DFT results

According to r²SCAN+D4, Ba2SrSeO6 (space group Fm-3m) has a unit cell volume (40 atoms) of 583.9 Å³.
At the GGA-PBE level, GeHfO3 (space group Amm2) shows a unit cell volume of 142.9 Å³ and a number of formula units Z of 2.
According to r2SCAN meta-GGA, ScGaP2 (space group R3m) has a unit cell volume (hexagonal axes, 12 atoms) of 245.8 Å³ and a volume per atom of 20.48 Å³.
According to r2SCAN meta-GGA, RbBa(BF4)F2 (space group P1) has a unit cell volume of 145.4 Å³ and a number of formula units Z of 1.
At the r2SCAN meta-GGA level, K3AgBr2 (space group I4/mmm) shows a unit cell volume (12 atoms) of 452.3 Å³.
According to PET-OMat-S (machine-learned potential), TiNbSi2 (space group Immm) has a unit cell volume of 123.0 Å³ and a number of atoms in the cell of 8.
At the vdW-DF2 level, PbCl2-type ThS2 (space group Pnma) shows a unit cell volume of 294.4 Å³, a number of formula units Z of 4 and a volume per atom of 24.53 Å³.
According to HISS, RuW3O8 (space group Immm) has a unit cell volume of 262.7 Å³ and a number of formula units Z of 2.
At the r²SCAN+D4 level, AsSeI (space group P2_1/c) shows a unit cell volume of 370.4 Å³, a number of atoms in the cell of 12 and a volume per atom of 30.87 Å³.
At the TM level, FeCo2PdN (space group P4/mmm) shows a unit cell volume of 54.29 Å³ and a number of formula units Z of 1.
According to PET-OMat-S+D3(BJ) (machine-learned potential), ZB gallium monoarsenide has a unit cell volume (Z = 4) of 183.7 Å³.
According to HSE06 hybrid DFT, CrVO4-type indium orthophosphate has a unit cell volume of 294.2 Å³ and a number of formula units Z of 4.
At the r2SCAN meta-GGA level, Zn2GeSiN4 (space group I-4) shows a unit cell volume of 172.6 Å³ and a number of formula units Z of 2.
According to r2SCAN meta-GGA, Cs3LiSn4 (space group Cmcm) has a unit cell volume of 1329 Å³ and a number of atoms in the cell of 32.
At the MACE-MPA-0 (machine-learned potential) level, Ir3Co4 (space group R3m) shows a unit cell volume (hexagonal axes, Z = 3) of 268.9 Å³.
At the GGA-PBEsol level, L11 NiCu shows a unit cell volume (hexagonal axes, 6 atoms) of 64.63 Å³.
At the r2SCAN meta-GGA level, TaMoMn2 (space group Fm-3m) shows a unit cell volume (Z = 4) of 217.6 Å³.
According to r2SCAN meta-GGA, Sc3SiC (space group Cmcm) has a unit cell volume of 346.4 Å³, a number of formula units Z of 4 and a volume per atom of 17.32 Å³.
At the GGA-PBE level, MoWSi4 (space group P4/nmm) shows a unit cell volume of 164.0 Å³, a number of formula units Z of 2 and a volume per atom of 13.66 Å³.
According to MACE-MPA-0+D3(BJ) (machine-learned potential), Li2NbBiO6 (space group R-3) has a unit cell volume (hexagonal axes, Z = 3) of 348.3 Å³.
At the r2SCAN meta-GGA level, Rb2Li2SrP2 (space group R-3m) shows a unit cell volume (hexagonal axes) of 711.6 Å³, a number of formula units Z of 3 and a volume per atom of 33.89 Å³.
At the BEEF-vdW level, TiAl3 (space group P4/mmm) shows a unit cell volume of 65.40 Å³, a number of formula units Z of 1 and a volume per atom of 16.35 Å³.
According to GGA-PBEsol, Ti3Pd2 (space group P4/mmm) has a unit cell volume (10 atoms) of 153.0 Å³.
At the r²SCAN+D4 level, Li3Ag14IBr18 (space group P31m) shows a unit cell volume (36 atoms) of 1024 Å³.